Simulation summary

C54 TiGe2 [Fddd] by DFT (r2SCAN) -> cell volume (24 atoms) 379.7 Å³
PdPt2Ir3 [P-1] by DFT-PBEsol -> cell volume 86.58 Å³, number of formula units Z 1
Pb6Se5 [C2/m] by DFT (r2SCAN) -> cell volume 672.4 Å³, number of atoms in the cell 22
Nb3W2 [Fmmm] by MACE-MPA-0 (machine-learned potential) -> cell volume 346.9 Å³, number of atoms in the cell 20, volume per atom 17.34 Å³
AlGaN2 [R-3m] by SevenNet-l3i5 (machine-learned potential) -> cell volume (hexagonal axes) 109.0 Å³, number of formula units Z 3
Zr2SrBaO6 [P4/mmm] by DFT-PBEsol -> cell volume 144.2 Å³, number of formula units Z 1
InSi2 [R-3m] by DFT (LDA) -> cell volume (hexagonal axes, 9 atoms) 182.4 Å³, volume per atom 20.27 Å³
Hg2Cd4SeSTe4 [C222] by PET-OMat-S+D3(BJ) (machine-learned potential) -> cell volume (24 atoms) 770.1 Å³